Calculated properties

Formula	Space group	Case	observed	Theory	Result
Ba1 Fe1 O10 Si4	P4/ncc, no. 130	-	a = 7.495, c = 16.05 Å (gillespite, X-ray diffraction)	DFT (PBEsol)	unit-cell edge length a 7.512 angstrom; length of lattice vector c 16.226 angstrom
Ru3NiAl4	Cmmm	-0.8% uniaxial strain along [001]	-	DFT (r2SCAN)	unit-cell edge length a 5.885 angstrom; lattice constant b 11.77 angstrom; length of lattice vector c 2.977 angstrom; density ρ 7.569 g cm⁻³; average nearest-neighbor distance ⟨d_NN⟩ 2.537 angstrom; shortest bond length from Ni to its first coordination sphere 2.569 angstrom